First-principles data

Sr2CaAg (space group P4mm)
functional: r2SCAN
remark: doubtful
Fermi velocity averaged over the Fermi surface: 3.390 10⁵ m/s